{"formula": "Ni15VSi8O32", "sg": "Cm", "xc": "r2SCAN+U", "theoretical band-gap energy [eV]": 1.5}